Within DFT (r2SCAN), tetragonal Ga2Rh4CrY (P4/mmm, #123) is found to have a cell volume per atom of 15 A^3/atom.